Simulation summary

compound	space group	theory	result
Cs₂Ag₂MnCl₆	C2/m	HSE	max abs(m) in Mn atomic spheres 4.48 Bohr magnetons
CoSnO₃	R3c	HSE	max abs(m) in Co atomic spheres 2.59 Bohr magnetons